Computed values

La2ScCl9 (P63) | HSE06 | cell volume: 738.5 Å³ | number of formula units Z: 2 | volume per atom: 30.77 Å³
MgSc2In (Fm-3m) | PET-OMAD-S (machine-learned potential) | cell volume (16 atoms): 347.5 Å³
Ga2In2LiMn6Sn2 (Amm2) | r²SCAN | cell volume (26 atoms): 459.7 Å³
BCl3 (P63/m) | r²SCAN+rVV10 | cell volume (Z = 2): 198.5 Å³
C2H8MgN2O4S2 (P21/c) | rVV10 | cell volume: 463.0 Å³ | number of atoms in the cell: 38
InS (I4/mcm) | r²SCAN | cell volume (16 atoms): 410.2 Å³ | volume per atom: 25.64 Å³
Cl6CsRbS (P4/nmm) | PBEsol | cell volume (Z = 2): 500.1 Å³ | volume per atom: 27.78 Å³
HgPt4U (F-43m) | PBE | cell volume: 442.8 Å³ | number of atoms in the cell: 24
Ba2TaSnO6 (P4/mmm) | PBEsol | cell volume: 145.1 Å³ | number of formula units Z: 1
GeIr2Si (P21) | PBE | cell volume: 113.7 Å³ | number of formula units Z: 2
Pd7Te (Fm-3m) | r²SCAN | cell volume (32 atoms): 501.4 Å³
HgNa3 (Fm-3m) | LDA | cell volume (Z = 4): 387.3 Å³
Sr3SeTe2 (P-3m1) | PBEsol | cell volume (6 atoms): 203.0 Å³
TiPd2NiSi4 (Pm) | PBE | cell volume (8 atoms): 115.3 Å³
Ca2O3Ta (Immm) | PBEsol | cell volume: 144.0 Å³ | number of atoms in the cell: 12
Cl5OPS (P21/m) | r²SCAN | cell volume: 450.7 Å³ | number of formula units Z: 2
SrIr3Ga2 (P6/mmm) | r²SCAN | cell volume (6 atoms): 106.3 Å³
Ge5Sn7 (Cm) | GFN1-xTB (tight binding) | cell volume: 699.7 Å³ | number of atoms in the cell: 24
ordered Mg0.5Zn0.5O (C2/c) | MACE-MPA-0 (machine-learned potential) | cell volume: 317.2 Å³ | number of atoms in the cell: 32
N4V3Zr (Pm-3m) | MACE-MPA-0 (machine-learned potential) | cell volume (Z = 1): 77.84 Å³
I4MgV (R-3m) | HSE06+D3(BJ) | cell volume (hexagonal axes): 563.9 Å³ | number of formula units Z: 3
bismutocolumbite (BiNbO4) | HSE06+D3 | cell volume (24 atoms): 323.5 Å³
Cu3O6P (Cmc21) | r²SCAN | cell volume: 461.2 Å³ | number of atoms in the cell: 40
HfFeSb (F-43m) | r²SCAN | cell volume (Z = 4): 229.1 Å³